{"compound": "orthorhombic FeCoAu", "space_group": "#25", "method": "EAM (force field)", "volume of the conventional unit cell [Å³]": 79.17, "number of atoms in the cell": 6}
{"compound": "Cs3Zr2Cl9", "space_group": "R-3", "method": "r²SCAN+rVV10", "cell volume V (hexagonal axes) [Å³]": 2460, "number of formula units Z": 6}
{"compound": "orthorhombic NpI₂Cl₃", "space_group": "#44", "method": "r²SCAN+rVV10", "cell volume (Z = 2) [Å³]": 533.5, "volume per atom [Å³]": 44.46}
{"compound": "trigonal In₄Ga₂As₃Sb₃", "space_group": "#156", "method": "PET-MAD-S 1.6 (machine-learned potential)", "conventional cell volume [Å³]": 356.9, "number of formula units Z": 1}
{"compound": "trigonal As₃AlN₃P", "space_group": "#156", "method": "hybrid DFT (HSE06)", "volume of the conventional unit cell [Å³]": 149.3, "number of formula units Z": 1, "volume per atom [Å³]": 18.67}
{"compound": "monoclinic PbScO(BO₃)", "space_group": "#11", "method": "DFT (r2SCAN)", "unit cell volume (14 atoms) [Å³]": 180.5}
{"compound": "monoclinic Zn₃O₂S", "space_group": "#4", "method": "r²SCAN+rVV10", "conventional cell volume (24 atoms) [Å³]": 332.4, "volume per atom [Å³]": 13.85}
{"compound": "tetragonal Ag₃Au₁₂Zn", "space_group": "#123", "method": "DFT (r2SCAN)", "unit cell volume (16 atoms) [Å³]": 275.7, "volume per atom [Å³]": 17.23}
{"compound": "tetragonal Pb₂GaTaN₄", "space_group": "#99", "method": "MACE-MPA-0+D3(BJ) (machine-learned potential)", "volume of the conventional unit cell (8 atoms) [Å³]": 119.9}
{"compound": "tetragonal Ba₃Ru₂O₇", "space_group": "#139", "method": "DFT (r2SCAN)", "volume of the conventional unit cell [Å³]": 345.1, "number of formula units Z": 2}
{"compound": "monoclinic Li₃CrP₂O₈", "space_group": "#12", "method": "PBE+U", "volume of the unit cell [Å³]": 276.1, "number of formula units Z": 2}
{"compound": "orthorhombic Hf₃Co₄Si₄", "space_group": "#71", "method": "DFT (r2SCAN)", "unit-cell volume (Z = 2) [Å³]": 301.6, "volume per atom [Å³]": 13.71}
{"compound": "rhombohedral Zn₃S₂Se", "space_group": "#160", "method": "hybrid DFT (HSE06)", "unit cell volume (hexagonal axes, Z = 6) [Å³]": 756.1}
{"compound": "monoclinic Bi₃SbTe₆", "space_group": "#6", "method": "PET-MAD-S 1.6+D3(BJ) (machine-learned potential)", "cell volume V [Å³]": 345.1, "number of atoms in the cell": 10}
{"compound": "orthorhombic V₃Mo₃Ge₂", "space_group": "#25", "method": "MACE-MPA-0 (machine-learned potential)", "cell volume [Å³]": 115.2, "number of formula units Z": 1}
{"compound": "C", "space_group": "Fd-3m", "method": "DFT (LDA)", "cell volume [Å³]": 44.04, "number of atoms in the cell": 8, "volume per atom [Å³]": 5.505}
{"compound": "rock salt palladium hydride", "method": "BLYP", "volume of the conventional unit cell (Z = 4) [Å³]": 74.88, "volume per atom [Å³]": 9.360}
{"compound": "tetragonal SnGeC₄Si₂", "space_group": "#82", "method": "GFN1-xTB (tight binding)", "unit-cell volume [Å³]": 190.7, "number of formula units Z": 2}
{"compound": "tetragonal Ge₅Sn", "space_group": "#119", "method": "DFT (LDA)", "cell volume V [Å³]": 288.7, "number of atoms in the cell": 12}
{"compound": "orthorhombic La₃Ga₃Al", "space_group": "#44", "method": "r²SCAN+rVV10", "cell volume (14 atoms) [Å³]": 368.1}
{"compound": "magnesium metasilicate ilmenite", "method": "SevenNet-l3i5 (machine-learned potential)", "unit cell volume (hexagonal axes) [Å³]": 271.8, "number of atoms in the cell": 30, "volume per atom [Å³]": 9.061}
{"compound": "tetragonal Hf₄CP₄", "space_group": "#139", "method": "PET-OMat-S (machine-learned potential)", "volume of the unit cell [Å³]": 426.5, "number of formula units Z": 2}
{"compound": "monoclinic InAlSe₂", "space_group": "#15", "method": "r²SCAN+rVV10", "unit-cell volume [Å³]": 418.4, "number of formula units Z": 4, "volume per atom [Å³]": 26.15}
{"compound": "AlB2-type scandium diboride", "space_group": "#191", "method": "DFT (LDA)", "volume of the unit cell (3 atoms) [Å³]": 28.70}
{"compound": "cubic WFeCoSi", "space_group": "#216", "method": "DFT-PBEsol", "conventional cell volume [Å³]": 190.1, "number of atoms in the cell": 16, "volume per atom [Å³]": 11.88}
{"compound": "cubic NbMo", "space_group": "#221", "method": "DFT-PBEsol", "unit-cell volume [Å³]": 32.82, "number of atoms in the cell": 2}
{"compound": "tetragonal W₂IrNiCu₂Al₂", "space_group": "#115", "method": "PET-OMat-S (machine-learned potential)", "remark": "doubtful: it relaxed to a cell whose proportions differ from the given one's by over 8%", "cell volume V [Å³]": 110.1, "number of atoms in the cell": 8, "volume per atom [Å³]": 13.76}
{"compound": "δ-H₄NBr", "method": "DFT (r2SCAN)", "unit cell volume [Å³]": 64.50, "number of atoms in the cell": 6}
{"compound": "cubic Li₂AuSb", "space_group": "#216", "method": "r²SCAN+rVV10", "volume of the unit cell [Å³]": 277.6, "number of atoms in the cell": 16}
{"compound": "monoclinic indium monoselenide", "space_group": "#12", "method": "PBE+D3(BJ)", "volume of the conventional unit cell [Å³]": 207.2, "number of atoms in the cell": 8, "volume per atom [Å³]": 25.90}
{"compound": "ZrVCr4", "space_group": "F-43m", "method": "HSE03", "cell volume [Å³]": 321.6, "number of formula units Z": 4}
{"compound": "tetragonal Pb₃O₂S", "space_group": "#139", "method": "DFT (r2SCAN)", "unit cell volume (12 atoms) [Å³]": 298.6}